GaB3As3Bi (P3m1) by DFT-HSE06 => volume of the conventional unit cell (Z = 1) 139.1 Å³, volume per atom 17.39 Å³